We ran r²SCAN+rVV10 on ThBi$_2$ (P4/nmm) and found that its energy above hull (E$_{hull}$) is 0.0 meV per atom, its E$_{coh}$ is 4.51 eV per atom, its DOS at the Fermi level is 0.35 per eV per atom, its bare Sommerfeld coefficient is 2.46 mJ/(mol K²), its density is 11.34 g/cc and its formation energy with SOC is -0.688 eV per atom.
We ran r²SCAN on Ba$_2$Ag$_4$Sn$_3$Sb (P$\bar{4}$m2) and found that its energy above hull (E$_{hull}$) is 72 meV per atom, its E$_{coh}$ is 3.22 eV per atom, its DOS at the Fermi level is 0.49 per eV per atom, its bare Sommerfeld coefficient is 11.5 mJ/(mol K²), its density is 7.27 g/cc and its formation energy with SOC is -0.430 eV per atom.
When amorphous B53Ca20Si18Al9 oxide is calculated with r²SCAN+rVV10 (remark: a learned potential made the glass), the phonon entropy S$_{ph}$ (T = 300 K) is 1.76 k_B per atom and the zero-point vibrational energy (ZPVE) is 109 meV per atom.
When NiPdAuZn (F$\bar{4}$3m) is calculated with r²SCAN, the energy above hull (E$_{hull}$) is 116 meV per atom, the E$_{coh}$ is 3.60 eV per atom, the DOS at the Fermi level is 0.51 per eV per atom, the bare Sommerfeld coefficient is 4.80 mJ/(mol K²), the density is 12.72 g/cc and the formation energy with SOC is -0.199 eV per atom.
We ran r²SCAN on Ca6Si5N2 (Pmmn) and found that its energy above hull (E$_{hull}$) is 44 meV per atom, its E$_{coh}$ is 4.30 eV per atom, its DOS at the Fermi level is 0.12 per eV per atom, its bare Sommerfeld coefficient is 3.6 mJ/(mol K²) and its density is 2.48 g/cc.
When PtRh$_3$ (Pm$\bar{3}$m) is calculated with PBEsol+DMFT, the γ$_{el}$ is 16.936 mJ/(mol K²).
We ran PBEsol+DMFT on V2NSb (P63/mmc) and found that its γ$_{el}$ is 14.616 mJ/(mol K²).
We ran r²SCAN on Sc$_3$MgRu$_2$ (P4/mmm) and found that its 50 K vibrational entropy is 11.4 J/(mol K), its 100 K vibrational entropy is 51.6 J/(mol K), its 200 K vibrational entropy is 127.8 J/(mol K), its 298 K vibrational entropy is 181.8 J/(mol K), its 600 K vibrational entropy is 282.6 J/(mol K) and its 1000 K vibrational entropy is 358.2 J/(mol K).
We ran PBEsol+DMFT on TaZrVN$_3$ (P$\bar{6}$) and found that its γ$_{el}$ is 5.724 mJ/(mol K²).
We ran r²SCAN+rVV10 on arsenic-tellurium-selenium glass (13 at.% As, 39 at.% Te and 48 at.% Se) (remark: a learned potential made the glass) and found that its phonon entropy S$_{ph}$ (T = 300 K) is 5.63 k_B per atom and its zero-point vibrational energy (ZPVE) is 21.1 meV per atom.
When Mo$_6$Co$_7$ mu phase is calculated with r²SCAN, the energy above hull (E$_{hull}$) is 83 meV per atom, the E$_{coh}$ is 5.06 eV per atom, the DOS at the Fermi level is 0.85 per eV per atom, the bare Sommerfeld coefficient is 26.1 mJ/(mol K²) and the density is 9.84 g/cc.
When Ag$_4$Al$_5$ (Cm) is calculated with r²SCAN, the energy above hull (E$_{hull}$) is 37 meV per atom, the E$_{coh}$ is 3.27 eV per atom, the DOS at the Fermi level is 0.30 per eV per atom, the bare Sommerfeld coefficient is 6.30 mJ/(mol K²) and the density is 6.36 g/cc.